Computed values

Crystal; Space group; System; Functional; Result
NbRh₂Hg; I4/mmm; +2% (001) biaxial strain, out-of-plane dimension fixed; DFT (PBEsol); lowest optical phonon frequency at Γ (imaginary shown as negative) 77.94 cm^-1
Au₂SnCuIn₂; P4̄m2; -; HSE06 hybrid DFT; lowest optical phonon frequency at Γ (imaginary shown as negative) 34.02 cm^-1
Mo4InB2P; P-6m2; -; DFT (PBEsol); "lowest optical phonon frequency at Γ (imaginary shown as negative) 78.07 cm^-1; phonon-limited basal-plane resistivity at room temperature 21.01 micro-ohm cm; phonon resistivity ρ_ph parallel to c at room temperature 100.1 micro-ohm cm; λ_ep 0.560; electron mean free path at room temperature 4.633 nm"
Mo₂W₅; R3̄m; lattice parameters set to Ta₂W₅ values; PET-OMAD-S (machine-learned potential); lowest optical phonon frequency at Γ (imaginary shown as negative) 123.1 cm^-1
ZnRh₂In; Fm3̄m; -; r2SCAN meta-GGA; lowest optical phonon frequency at Γ (imaginary shown as negative) 171.6 cm^-1
CaGeO3 perovskite; Pnma; -0.5% uniaxial strain along [001]; r2SCAN+D3(BJ); "lowest optical phonon frequency at Γ (imaginary shown as negative) 153.0 cm^-1; direction-averaged optical dielectric constant 4.040; static refractive index n(0) averaged over directions 2.010"
TiAl2; P6222; -; PET-MAD-S 1.6 (machine-learned potential); lowest optical phonon frequency at Γ (imaginary shown as negative) -90.01 cm^-1
Pd₂Cu₂Zn; I4/mmm; lattice parameters set to Pd₂Au₂Zn values; PET-OMat-S (machine-learned potential); lowest optical phonon frequency at Γ (imaginary shown as negative) 60.34 cm^-1
NiSe₂; P3̄m1; under biaxial strain of -1.2% in the (0001) plane; vdW-DF-cx; lowest optical phonon frequency at Γ (imaginary shown as negative) 130.4 cm^-1
LaNiCuGa; R3m; +3% [11̄00] uniaxial strain; r2SCAN meta-GGA; lowest optical phonon frequency at Γ (imaginary shown as negative) 80.12 cm^-1
Ta3NbV2C6; P4mm; -; PET-OMat-S (machine-learned potential); lowest optical phonon frequency at Γ (imaginary shown as negative) 85.94 cm^-1
AuCl; I41/amd; -1.5% biaxial strain in the (001) plane; DFT (PBEsol); lowest optical phonon frequency at Γ (imaginary shown as negative) 35.00 cm^-1